DFT results

r2SCAN with spin–orbit coupling predicts that BiSbTe₂S (R3m) (remark: The undoped crystal's own electrons and holes change the coefficient by 10 μV/K or more up to 10¹⁸ per cm³ at 300 K, up to 10¹⁹ at 600 K and up to 10²⁰ at 900 K, and the second set's often at heavier doping and lower temperature too. Those values hang on the gap, and on giving electrons and holes the same relaxation time. r2SCAN usually makes a gap too narrow. HSE06 gives these bands a gap of 0.05 eV) has an intrinsic S at room temperature of -52 μV/K.

r2SCAN with spin–orbit coupling gives As₂S₅ (C2/c) an intrinsic S at 900 K of -82 μV/K.

r2SCAN with spin–orbit coupling predicts that CaZn₂P₂ (P-3m1) (remark: The undoped crystal's own electrons and holes change the coefficient by 10 μV/K or more up to 10¹⁸ per cm³ at 900 K, and the second set's often at heavier doping and lower temperature too. Those values hang on the gap, and on giving electrons and holes the same relaxation time. r2SCAN usually makes a gap too narrow. HSE06 gives these bands a gap of 1.51 eV) has a Seebeck coefficient along a at zero doping and T = 600 K of -260 μV/K, a Seebeck coefficient along a at zero doping and T = 900 K of -213 μV/K, a S_c (undoped, 600 K) of 493 μV/K and a S_c (undoped, 900 K) of 429 μV/K.

r2SCAN with spin–orbit coupling gives Y₃SbO₃ (C2/m) (remark: The undoped crystal's own electrons and holes change the coefficient by 10 μV/K or more up to 10¹⁸ per cm³ at 600 K and up to 10¹⁹ at 900 K, and the second set's often at heavier doping and lower temperature too. Those values hang on the gap, and on giving electrons and holes the same relaxation time. r2SCAN usually makes a gap too narrow. HSE06 gives these bands a gap of 0.95 eV) an intrinsic S at 600 K of 547 μV/K and an intrinsic S at 900 K of 397 μV/K.